First-principles data

cubic CaFeO3 by GGA-PBE → unit cell volume 54.17 Å³, number of atoms in the cell 5